DFT results

r²SCAN run on Ga3In2La3O12 in Ia-3d finished: nearest-neighbour Ga–O distance = 1.87 angstrom, nearest-neighbour In–O distance = 2.17 angstrom, nearest-neighbour La–O distance = 2.48 angstrom
r²SCAN+rVV10 run on BaAs2F12 in P1 finished: nearest-neighbour As–F distance = 1.68 angstrom, nearest-neighbour Ba–F distance = 2.76 angstrom